Q: What does DFT-r2SCAN give for Mg₂Ir₄In₂B (space group I4/mmm, no. 139)?
A: The unscreened Drude plasma frequency ħω_p is 5.40 eV, the lowest of the three principal unscreened plasma energies is 4.82 eV, the lowest-energy plasmon is 15.03 eV, the opaque-surface solar absorptance α_sol is 46 %, the fraction of daylight transmitted by a 10-nm-thick film is 30 % and the spectral extent of optical hyperbolicity is 0.00 eV.

Task: estimate the r2SCAN+rVV10 result for HfTe₃(101̄) grown on CeO₂(110) (remark: this method failed a lab check: work of separation).
Answer: ideal work of separation 0.594 J/m^2

Task: estimate the DFT-r2SCAN result for barium monogermanide (BaGe) (space group Cmcm, no. 63).
Answer: root-mean-square displacement of barium atoms along a at 298 K 0.107 angstrom, square root of the b-axis mean-square displacement of Ba at 298 K 0.114 angstrom, 298 K rms displacement ⟨u_c²⟩^(1/2) of barium atoms 0.108 angstrom, root-mean-square displacement of germanium atoms along a at 298 K 0.113 angstrom, square root of the b-axis mean-square displacement of Ge at 298 K 0.112 angstrom and 298 K rms displacement ⟨u_c²⟩^(1/2) of germanium atoms 0.103 angstrom

Q: What does DFT-r2SCAN give for Al₂N (space group P6₃/mmc, no. 194)?
A: The density is 3.49 g/cm^3, the energy above the convex hull of competing phases is 310 meV/atom, the cohesive energy (E_coh) is 4.77 eV per atom and the DOS(EF) is 0.19 per eV per atom.

Q: What does DFT-r2SCAN give for a helium interstitial in Ni₇PdSi₈ (space group P1̄, no. 2)?
A: The binding energy (BE) of one additional He atom is -3.52 eV, the lattice volume expansion due to a single helium interstitial is 7.0 Å3 and the change in total magnetic moment of the cell on adding one He atom is 0.00 μ_B.

Task: estimate the PBEsol + spin-orbit coupling result for Ta₄CuGe (space group I422, no. 97).
Answer: superconducting critical temperature Tc at μ* = 0.10 0.59 K and superconducting critical temperature Tc at μ* = 0.16 0.00 K

Task: estimate the DFT-r2SCAN result for Ba₂Zn₄GaAl₃ (space group P4̄m2, no. 115).
Answer: Fermi-level density of states 0.45 per eV per atom

Q: What does DFT-r2SCAN give for Ta₅Nb₄Pd (space group P4/mmm, no. 123)?
A: The ε2^inter(0.5 eV) is 110, the ε2^inter(0.75 eV) is 64, the ε2^inter(1 eV) is 43, the ε2^inter(1.25 eV) is 37, the ε2^inter(1.5 eV) is 23 and the ε2^inter(2 eV) is 18.

Q: What does DFT-r2SCAN give for LaPd2Al2 (space group P4/nmm)?
A: The calculated bandgap is 0.0 eV.

Q: What does DFT-r2SCAN give for LaCeH2Te2 (space group P-6m2)?
A: The E_hull is 16 meV/atom, the cohesive energy (E_coh) is 4.28 eV per atom and the density is 6.56 g/cm^3.

Task: estimate the DFT-r2SCAN result for BaCa4Ge3 (space group P4/mmm).
Answer: volume-specific absorption cross-section σ_abs/V of a small sphere in H₂O (400–700 nm) 12 μm²/μm³ and volume-specific absorption cross-section σ_abs/V of a small sphere in H₂O (700–1350 nm) 3.8 μm²/μm³

Task: estimate the MACE-MPA-0+D3(BJ) (machine-learned potential) result for HfZrTi₂S₈ (space group P3m1, no. 156).
Answer: minimum optical phonon frequency ω_min at the Γ point (imaginary modes negative) 18.41 cm^-1

Task: estimate the optB88-vdW result for lithium superoxide (LiO₂) (space group Immm, no. 71).
Answer: N(E) within ~0.2 eV of EF 0.400 states/eV per atom

Task: estimate the MS2 result for Zn₇InCrSn₃ON₁₁ (space group Pmn2₁, no. 31).
Answer: calculated bandgap 0.6 eV

Q: What does DFT-r2SCAN give for Y₄Rh₄Ga (space group C2/m, no. 12)?
A: The plasma frequency is 2.91 eV, the r.m.s. Fermi speed is 3.58 ×10⁵ m/s, the ρλ is 23.1 ×10⁻¹⁶ Ω m², the lowest plasma frequency ωp is 2.06 eV, the ħω_p (max) is 3.71 eV and the product of resistivity and electron mean free path along the most favourable axis is 15.0 ×10⁻¹⁶ Ω m².

Q: What does PET-MAD-S 1.6 (machine-learned potential) give for PtBiS (space group P2₁3, no. 198)?
A: The ΔHf is -0.4 eV per atom.

Task: estimate the HSE06 + spin-orbit coupling result for holes in AgCuZrTe3 (space group C2/m).
Answer: Seebeck coefficient S at T = 300 K and doping concentration 1e+18 cm⁻³ 398 μV/K, Seebeck coefficient S at T = 300 K and doping concentration 1e+19 cm⁻³ 210 μV/K, Seebeck coefficient S at T = 300 K and doping concentration 1e+20 cm⁻³ 77 μV/K and Seebeck coefficient S at T = 300 K and doping concentration 1e+21 cm⁻³ 30 μV/K

Q: What does DFT-r2SCAN give for Ca₂Co₁₂Si₇ (space group P6̄, no. 174)?
A: The maximum spin moment within an atomic sphere is 1.22 μ_B.

Q: What does DFT-r2SCAN give for InGa2Al3As6 (space group P3m1)?
A: The calculated smallest valence-to-conduction band gap at the same k-point is 0.991 eV.

Task: estimate the HSE06 + spin-orbit coupling result for mobile electrons in SrAl₂(P₂O₇)₂ (space group P1̄, no. 2).
Answer: (PF/τ)_max (300 K) 3.2 ×10¹⁰ W/(m K² s), (PF/τ)_max (600 K) 8.7 ×10¹⁰ W/(m K² s) and (PF/τ)_max (900 K) 15 ×10¹⁰ W/(m K² s)

Task: estimate the DFT-r2SCAN result for MgNi₃Si₂ (space group Imm2, no. 44).
Answer: net magnetic moment μ 0.0 μ_B/atom

Task: estimate the r2SCAN+rVV10 result for Fr₄AgBr₃ (space group Cmmm, no. 65).
Answer: hole effective mass along c 1.1 m0, mh* along b 6.0 m0 and mh* along a 30 m0

Q: What does DFT-r2SCAN give for Ba₂CuZn₄Ga₃ (space group P4̄m2, no. 115)?
A: The L* value is 80, the CIE a* is 2, the colour coordinate b* is 5 and the C* value in CIELAB color space is 5.

Task: estimate the DFT-PBEsol result for ScTiFe2C (space group P4/mmm) (on the lattice of ScMnFe2C).
Answer: mean NN distance 2.069 angstrom and ⟨d⟩ from the Ti site to its 2 NNs 1.909 angstrom